silver orthovanadate [I-42m, no. 121]; DFT-r2SCAN; magnetization M: 0.00 μB/atom
FeBPO4(OH)2 [P3221, no. 154]; r2SCAN+U; E above hull: 0.0 meV atom⁻¹; ρ_calc: 3.11 g/cc
SmCuW2O8 [P-1, no. 2]; DFT-r2SCAN; average net Bader charge per Sm atom: 2.33 e; average net Bader charge per Cu atom: 0.83 e; average net Bader charge per W atom: 3.05 e; average net Bader charge per O atom: -1.16 e
Co2Ag3Ir3 [Amm2, no. 38]; MACE-MPA-0 (machine-learned potential); E_f: 0.33 eV atom⁻¹
HfPd6Al [P4/mmm, no. 123], neutral point defect V_Al, relative to the pure elements, supercell of 32 atoms; DFT-HSE06 (remark: doubtful: it includes the strain energy of another functional's geometry); formation energy: 4.24 eV
scheelite-type lead molybdate; MS2; lattice parameter a: 5.438 Å; cell parameter along the c axis: 12.023 Å [experiment: a = 5.435, c = 12.11 Å (wulfenite)]
CuGaP2Cl4 [Ccce, no. 68]; r2SCAN+rVV10; n(Cu 3d) per atom summed over filled states: 9.7; mean energy of the filled copper 3d states measured from the valence band edge: -1.29 eV; n(Ga 4s) per atom summed over filled states: 0.9; mean energy of the filled gallium 4s states measured from the valence band edge: -8.90 eV; n(Ga 4p) per atom summed over filled states: 1.5; n(P 3p) per atom summed over filled states: 3.2
KSr2TaO5 [Immm, no. 71]; DFT-r2SCAN; compression modulus: 106 GPa